Calculations on InAg₂Ca in Fm3̄m with HISS yield a density of states within about 0.2 eV of the Fermi level of 0.350 states/eV per atom.
With LDA, we obtain for CuAuSrGe₂ in I4̄m2 (+1.5% (001) biaxial strain) a density of states within about 0.2 eV of the Fermi level of 0.308 states/eV per atom, an energy relative to the unstrained cell of 3.056 meV/atom and a mean in-plane stress, positive in tension of 1.894 GPa.
Calculations on AgYAs in P6₃/mmc with LDA yield a density of states within about 0.2 eV of the Fermi level of 0.587 states/eV per atom.
With r²SCAN, we obtain for AuTi₄AsN₂ in P6̄m2 a density of states within about 0.2 eV of the Fermi level of 0.429 states/eV per atom.
Calculations on ZnCuZrSc in P4mm with HSE06 yield a density of states within about 0.2 eV of the Fermi level of 0.448 states/eV per atom, a spin polarisation near the Fermi level of -17.22 % and a largest spin moment on one atom of 0.654 μB.
With BLYP, we obtain for the (001) surface of LaRuSn in C2/m (9.9 Å film) a density of states within about 0.2 eV of the Fermi level of 0.442 states/eV per atom.
Calculations on LaPdAsF in P4/nmm with r²SCAN+SOC yield a density of states within about 0.2 eV of the Fermi level of 0.898 states/eV per atom.
With LDA, we obtain for AlIn₃NSb₃ in Amm2 ([010]–[001] shear strain: +3%) a density of states within about 0.2 eV of the Fermi level of 0.245 states/eV per atom, an energy relative to the unstrained cell of 1.783 meV/atom and a shear stress of 0.721 GPa.